Computed values

We ran r2SCAN+rVV10 on PtPbF₈ in C2, monoclinic and found that its magnetic moment is 0.00 μB/formula unit.
We ran DFT (r2SCAN) on AuCu3-type Sn₃Pr (remark: 4f moments left out) and found that its magnetic moment is 0.00 μB/formula unit.
When Sn₂Rb₂O₃ in P4₂/nnm, tetragonal is calculated with DFT (r2SCAN), the magnetic moment is 0.00 μB/formula unit.
We ran r2SCAN+U on CrCa₂F₆ in P4₂/mnm, tetragonal and found that its magnetic moment is 4.00 μB/formula unit.
We ran vdW-DF-cx on LaN in P4/nmm, tetragonal and found that its magnetic moment is 0.00 μB/formula unit.
We ran DFT (r2SCAN) on ZrPbSe₃ in Pnma, orthorhombic and found that its magnetic moment is 0.00 μB/formula unit.
When Ga₂V₂BaO₇ in P1, triclinic is calculated with DFT (r2SCAN) (remark: another spin order may be lower), the magnetic moment is 4.00 μB/formula unit.
We ran DFT (r2SCAN) on Hg₂ReV₂Ti in P4/nmm, tetragonal and found that its magnetic moment is 0.00 μB/formula unit.
When Fe2CoPt3Ni2 in Pmm2 is calculated with DFT (PBEsol) (remark: doubtful; another spin order may be lower), the magnetic moment is 10.03 μB/formula unit.
We ran DFT (r2SCAN) on Pd₃₂Fe₃₁P in I4/mmm, tetragonal and found that its magnetic moment is 108.97 μB/formula unit.
We ran HSEsol on Ga₂Hg₃S₂Cl₄ in C2/m, monoclinic and found that its magnetic moment is 0.00 μB/formula unit.
We ran hybrid DFT (HSE06) on PtNiCo₂La₂As₄ in C222, orthorhombic (remark: another spin order may be lower) and found that its magnetic moment is 3.7 μB/formula unit.
We ran r2SCAN+rVV10 on Ni₂Er₇Te₂ in Imm2, orthorhombic (remark: 4f moments left out) and found that its magnetic moment is 0.00 μB/formula unit.
When FeCo2Pt in P4/mmm is calculated with r2SCAN-L, the magnetic moment is 6.59 μB/formula unit.
We ran DFT (PBEsol) on FeVN₂ in P-4m2, tetragonal (remark: another spin order may be lower) and found that its magnetic moment is 0.60 μB/formula unit.
When TiMnSm₂O₆ in P2₁/c, monoclinic is calculated with r2SCAN+U (remark: 4f moments left out), the magnetic moment is 0.00 μB/formula unit.
We ran DFT (r2SCAN) on Pu₂CdCuO₈ in Cmmm, orthorhombic and found that its magnetic moment is 3.0 μB/formula unit.
We ran DFT (r2SCAN) on CaMn2Al10 in Fmmm and found that its magnetic moment is 4.67 μB/formula unit.
We ran hybrid DFT (HSE06) on thortveitite-type Cu₂P₂O₇ (remark: other calculations of this phase find no net moment) and found that its magnetic moment is 2.00 μB/formula unit.
We ran PBEsol+SOC on IrPt2Fe in Pmmm (remark: not the ground state) and found that its magnetic moment is 3.21 μB/formula unit.
When RhVGe in Pnma, orthorhombic is calculated with DFT (r2SCAN), the magnetic moment is 0.00 μB/formula unit.
When MoTi₄Ge₃ in I4/mcm, tetragonal is calculated with DFT (r2SCAN), the magnetic moment is 0.00 μB/formula unit.
When NiBaC₂ in P4/mmm, tetragonal is calculated with DFT (r2SCAN), the magnetic moment is 0.00 μB/formula unit.
When VMg₂O₄Cl in Pbcm, orthorhombic is calculated with DFT (r2SCAN), the magnetic moment is 0.00 μB/formula unit.
We ran r2SCAN+U+rVV10 on MoCl2 in C2/m and found that its magnetic moment is 4.00 μB/formula unit.
When NiSn₂B₂O₆ in P2₁/c, monoclinic is calculated with DFT (r2SCAN) (remark: another spin order may be lower), the magnetic moment is 2.00 μB/formula unit.
We ran HSE06+D3 on ZnCd₄Te₅ in R3m, rhombohedral and found that its magnetic moment is 0.00 μB/formula unit.
We ran r2SCAN+rVV10 on Fe₂K₂SeS₃ in P1, triclinic and found that its magnetic moment is 0.00 μB/formula unit.
When AlPtGd in Pnma, orthorhombic is calculated with DFT (r2SCAN), the magnetic moment is 0.00 μB/formula unit.
We ran WC on IrLi₅O₄ in C2/m, monoclinic (remark: other calculations of this phase find no net moment) and found that its magnetic moment is 1.97 μB/formula unit.
When InRbTe₂ in C2/c, monoclinic is calculated with DFT (PBE), the magnetic moment is 0.00 μB/formula unit.
We ran DFT (r2SCAN) on NaICl₄ in C2/m, monoclinic and found that its magnetic moment is 0.00 μB/formula unit.